DFT results

| Compound | Theory | Remark | Barrier to splitting adsorbed N2 in RPBE [eV] | Transition-state energy for splitting N2 in RPBE [eV] | Energy of N2's fragments side by side in RPBE [eV] |
|---|---|---|---|---|---|
| Mo₂Co₃Si Laves phase (11-22) surface | RPBE | on (11−22), next to Co and Mo | 0.58 | -0.08 | -1.54 |